| Formula | Space group | Functional | Result |
|---|---|---|---|
| Ca1 Ir2 Zr1 | P4/mmm, #123 | HSE | unit cell volume 74.86 Å³; number of atoms in the cell 4 |
| Cd1 Mg1 Te2 | P3m1, #156 | PET-MAD-S 1.6 (machine-learned potential) | unit cell volume 137.9 Å³; number of atoms in the cell 4 |
| As5 Ga5 In1 N1 | P3m1, #156 | PET-OMAD-S (machine-learned potential) | unit cell volume 259.5 Å³; number of atoms in the cell 12 |
| Au3 Cs2 | Immm, #71 | rev-vdW-DF2 | unit cell volume (Z = 2) 314.2 Å³ |
| Ti6Al2As | P-62m | OFR2 | unit cell volume 147.6 Å³; number of formula units Z 1 |
| Ba4 C2 Cr1 Fe1 O10 | P1, #1 | r2SCAN+U+rVV10 | unit cell volume 257.8 Å³; number of atoms in the cell 18; volume per atom 14.32 Å³ |
| InGaBiI | P63mc | GGA-PBEsol | unit cell volume 283.1 Å³; number of formula units Z 2 |
| C3 P1 V6 | R3, #146 | PET-OMAD-S (machine-learned potential) | unit cell volume (hexagonal axes, Z = 3) 326.3 Å³ |
| Ba8 Br8 Ge1 Si1 | P-1, #2 | r²SCAN | unit cell volume 790.6 Å³; number of formula units Z 1 |
| K1 Se3 Ta1 | P63mc, #186 | r2SCAN+rVV10 | unit cell volume (10 atoms) 276.5 Å³; volume per atom 27.65 Å³ |
| RbICl2 | R-3m | r²SCAN | unit cell volume (hexagonal axes, 12 atoms) 403.5 Å³; volume per atom 33.62 Å³ |
| Cr1 Nb1 Zn4 | F-43m, #216 | r²SCAN | unit cell volume 348.4 Å³; number of atoms in the cell 24; volume per atom 14.52 Å³ |
| As8 Ba3 Ca1 Ce3 Th1 | R-3m, #166 | r2SCAN+rVV10 | unit cell volume (hexagonal axes) 1434 Å³; number of atoms in the cell 48 |
| Ag1 Na1 O8 Re2 | I-4, #82 | GGA-PBEsol | unit cell volume (Z = 2) 327.4 Å³ |
| La7SnTa7MoO32 | P1 | r2SCANh | unit cell volume (Z = 1) 659.5 Å³; volume per atom 13.74 Å³ |
| rock-salt scandium monoarsenide | - | PET-OMAD-S (machine-learned potential) | unit cell volume (8 atoms) 158.5 Å³; volume per atom 19.81 Å³ |
| GaAl3As2P2 | P3m1 | GGA-PBEsol | unit cell volume 172.4 Å³; number of atoms in the cell 8; volume per atom 21.55 Å³ |
| CaMnRuGe2 | I-4m2 | r²SCAN | unit cell volume 179.1 Å³; number of formula units Z 2 |
| MoReSe4 | C2/m | r2SCAN+rVV10 | unit cell volume (Z = 4) 492.3 Å³; volume per atom 20.51 Å³ |
| Mo1 Se4 W1 | P-6m2, #187 | GFN1-xTB (tight binding) | unit cell volume 116.1 Å³; number of atoms in the cell 6 |
| Cs5 P2 Sb1 Sn1 | Pnma, #62 | r2SCAN+rVV10 | unit cell volume (36 atoms) 1466 Å³ |
| C2 Si1 Ta1 | P63mc, #186 | DFT-LDA | unit cell volume (Z = 2) 96.01 Å³; volume per atom 12.00 Å³ |
| Cu2 Hg1 O4 Sn1 | I-42m, #121 | GGA-PBE | unit cell volume 235.4 Å³; number of formula units Z 2 |
| scandium monoselenide | P63mc, #186 | rSCAN | unit cell volume 108.6 Å³; number of formula units Z 2 |